DFT results

- SrV0.5Ge0.5O3 [Pm-3m], random alloy: r²SCAN+U E_form -2.75 eV/atom
- monoclinic Zn2Sn2As3P [C2, monoclinic]: PET-OMat-S (machine-learned potential) E_form -0.19 eV/atom
- orthorhombic zirconium tin selenide ZrSnSe3 [Pnma, orthorhombic]: HSE06+D3 E_form -1.12 eV/atom
- tetragonal lanthanum nickel copper arsenide LaNiCuAs2 [I-4m2, tetragonal]: DFT (r2SCAN) E_form -0.81 eV/atom